DFT results

DFT-r2SCAN gives Fe2Ni2Ir (P4_2/mnm) a unit cell volume of 240.8 Å³ and a number of formula units Z of 4.

EAM (force field) gives Ni12AlAgCu2 (P-1) a cell volume (16 atoms) of 187.9 Å³.

MACE-MPA-0 (machine-learned potential) gives AlB2N2P (P3m1) a cell volume V (6 atoms) of 56.39 Å³.

rSCAN predicts that Au4InPd7 (P-43m) has a unit cell volume (Z = 1) of 233.2 Å³.

DFT-r2SCAN gives CaAl3 (Pm-3m) a volume of the conventional unit cell (4 atoms) of 78.52 Å³.

PBE+U predicts that LiCuMnO2 (Pnma) has a cell volume (Z = 4) of 225.2 Å³.

PET-OMat-S (machine-learned potential) predicts that In5AlP3As3 (P3m1) has a unit cell volume (Z = 1) of 323.7 Å³.

DFT-r2SCAN gives Sr3Ag2In4 (C2/m) a unit cell volume (Z = 2) of 513.9 Å³.